First-principles data

r²SCAN gives LiMo6S8 (R-3) a cell volume (hexagonal axes, Z = 3) of 820.4 Å³.
GGA-PBEsol predicts that CrFe4Rh (F-43m) (remark: doubtful) has a volume of the unit cell (24 atoms) of 275.8 Å³.
PET-OMAD-S (machine-learned potential) gives CoPdS3 (R3c) a cell volume V (hexagonal axes) of 456.5 Å³ and a number of formula units Z of 6.
GGA-PBEsol predicts that MgSc2Co (P4/mmm) has a unit cell volume of 76.05 Å³ and a number of atoms in the cell of 4.
r²SCAN predicts that Fe2AlSi (Fm-3m) has a conventional cell volume of 170.9 Å³ and a number of formula units Z of 4.
r²SCAN predicts that CaPdGe (Imm2) has a unit cell volume (12 atoms) of 238.2 Å³ and a volume per atom of 19.85 Å³.
vdW-DF2 predicts that diopside (CaMgSi2O6) (C2/c) has a cell volume V of 464.0 Å³ and a number of formula units Z of 4.
rev-vdW-DF2 gives Sr4BiTeSBr (I-4m2) a unit cell volume (Z = 2) of 558.2 Å³ and a volume per atom of 34.89 Å³.
r²SCAN gives BaAu5 (P6/mmm) a unit cell volume of 135.6 Å³ and a number of formula units Z of 1.
PET-OMat-S (machine-learned potential) gives ZnCdAl (P4mm) a unit-cell volume of 57.70 Å³, a number of formula units Z of 1 and a volume per atom of 19.23 Å³.
r²SCAN predicts that CsTl2NbTe3Se (Cm) has a unit cell volume (Z = 2) of 624.8 Å³ and a volume per atom of 39.05 Å³.
LDA gives V3Sb2 (R-3m) a conventional cell volume (hexagonal axes, Z = 6) of 511.4 Å³.
SevenNet-0 (machine-learned potential) predicts that BaMgO2 (P3121) has a cell volume V (Z = 3) of 212.1 Å³.
PET-OMat-S (machine-learned potential) gives MnFeCo4Ni8 (Cm) a unit cell volume (Z = 2) of 304.8 Å³.
MACE-MPA-0 (machine-learned potential) predicts that HfTi3N4 (Pmmm) has a unit cell volume (8 atoms) of 81.46 Å³.
HSEsol predicts that Lu12Zr11PO41N (Cm) has a unit-cell volume (Z = 2) of 2000 Å³ and a volume per atom of 15.15 Å³.
PET-OMAD-S (machine-learned potential) predicts that InAl2N2As (Imm2) has a conventional cell volume of 182.5 Å³ and a number of formula units Z of 2.
PBE+D3(BJ) gives Mo2Se3Te (P3m1) a cell volume V of 124.6 Å³, a number of atoms in the cell of 6 and a volume per atom of 20.76 Å³.
r²SCAN predicts that ZrCu2Si2 (I4/mmm) has a cell volume of 142.5 Å³ and a number of formula units Z of 2.
HSE06 gives MgGa2Ge (P4/mmm) a conventional cell volume (4 atoms) of 73.68 Å³.
r2SCAN+rVV10 gives La4ZnTe3 (Cmmm) a unit cell volume (Z = 2) of 528.8 Å³.
PET-OMAD-S (machine-learned potential) gives Mg3ZnSe2Te2 (Amm2) a unit-cell volume of 454.9 Å³ and a number of formula units Z of 2.
SevenNet-0 (machine-learned potential) gives Ga3AlNAs3 (P3m1) a volume of the conventional unit cell (Z = 1) of 166.8 Å³ and a volume per atom of 20.84 Å³.
LDA gives CdZn2SeTe2 (I-4m2) a unit cell volume of 320.1 Å³, a number of atoms in the cell of 12 and a volume per atom of 26.68 Å³.
r²SCAN predicts that Tb5Ni2In (P212121) has a unit-cell volume of 790.1 Å³ and a number of formula units Z of 4.
r²SCAN gives FeCo3 (P63/mmc) a unit cell volume (Z = 2) of 88.65 Å³ and a volume per atom of 11.08 Å³.
r²SCAN predicts that Be2BCN (Pmmn) has a cell volume of 145.0 Å³ and a number of atoms in the cell of 20.
vdW-DF-cx gives SrRu2Se6 (P-31m) a unit cell volume of 209.9 Å³ and a number of atoms in the cell of 9.
r2SCAN+U+rVV10 gives CuMnO2 (C2/m) a volume of the unit cell of 91.52 Å³ and a number of formula units Z of 2.
LDA gives Zn3CdO4 (Pm-3m) a cell volume of 82.37 Å³ and a number of formula units Z of 1.
LDA predicts that Ni2CuIn (F-43m) has a cell volume of 197.7 Å³ and a number of formula units Z of 4.
SevenNet-0 (machine-learned potential) gives SnGeSi10 (Cm) a cell volume V (24 atoms) of 516.7 Å³.